Computed values

Formula, Symmetry, Functional, Calculated least direct gap [eV], Quasiparticle weight at valence top, Quasiparticle weight at conduction bottom, Calculated band gap with spin-orbit coupling [eV], Calculated least direct gap with spin-orbit coupling [eV]
Mo₄BiAgO₁₄, I4, GW (G0W0 from r2SCAN), 4.62, 0.73, 0.78, 4.29, 4.29